Calculated properties

r2SCAN run on Mg₂Zn₃Ga₈ (C2/m) finished: formation energy = 0.00 eV per atom
HSE06 run on Ba2TbNbO6 (I4/m), holes finished: highest power factor over relaxation time (300 K) = 36 ×10¹⁰ W/(m K² s), highest power factor over relaxation time (600 K) = 57 ×10¹⁰ W/(m K² s), highest power factor over relaxation time (900 K) = 69 ×10¹⁰ W/(m K² s)
r2SCAN+rVV10 run on tetragonal CuGaTe₂ (110) deposited on monoclinic As₂Se₃ (010) finished: work of separation = 0.31 J/m², shortest distance across = 2.49 Å, interface dipole = 0.28 eV
r2SCAN+rVV10 with HSE06 band edges run on orthorhombic SiP2 (Pbam), P vacancy, site 4g at 0.17 0.3 0 (remark: further charges may be stable) finished: zero phonon line (hole capture at charge -1) = 1.12 eV, relaxation energy (hole capture at charge -1) = 0.22 eV, mean phonon energy (hole capture at charge -1) = 37 meV, lower bound on the Huang Rhys factor (hole capture at charge -1) = 5.8, classical barrier to nonradiative capture (hole capture at charge -1) = 0.94 eV, emission peak if radiative (hole capture at charge -1) = 0.91 eV
r2SCAN run on Y6MnSi2S14 (P3) finished: field gradient Vzz (Mn) = -0.32 ×10²¹ V/m², field gradient's asymmetry (Mn) = 0.00, quadrupole coupling size (Mn) = 2.53 MHz, highest NQR line (Mn) = 0.760 MHz
r2SCAN run on Mn₂Co₂NiPtAl₂ (P4̄m2) finished: magnetisation = 1.16 T, spin polarisation at Fermi level = 92 %
HSE06 run on LuAP (LuAlO₃) (Pm3̄m) finished: lattice constant a = 3.655 Å, density = 8.500 g/cm³, mean distance to the nearest neighbour = 1.979 Å, mean distance from Lu to its 12 nearest neighbours = 2.584 Å; vs measured: LuAlO3 (perovskite, Pnma): density 8.3 g/cm³ (single crystal, Ce-activated)
r2SCAN run on potassium beryllium phosphate (KBePO₄) (Pna2₁) finished: electron effective mass = 0.56 electron masses
r2SCAN run on TiFePt₆ (P4/mmm) (remark: metallic, and in good metals electrons carry most of the heat) finished: bulk over shear modulus = 2.40, longitudinal sound speed = 4.71 km/s, transverse sound speed = 2.44 km/s, mean sound speed = 2.73 km/s, Debye temperature = 331 K, minimum lattice thermal conductivity = 0.88 W/(m K)
r2SCAN run on Sc₄Mg₅Ag₂ (P2/m) finished: electrons per atom (filled shells, Sc 3d) = 2.0, band centre from the Fermi level (filled shells, Sc 3d) = -1.17 eV, electrons per atom (filled shells, Ag 4d) = 9.7, band centre from the Fermi level (filled shells, Ag 4d) = -5.51 eV
r2SCAN run on TiMnCo₂Ir₂Al₂ (P4̄m2) finished: calculated band gap = 0.00 eV
r2SCAN run on ruthenium oxide (RuO₂) (Pbcn) finished: elastic constant (C44) = 80.2 GPa, elastic constant (C55) = 147 GPa, elastic constant (C66) = 158 GPa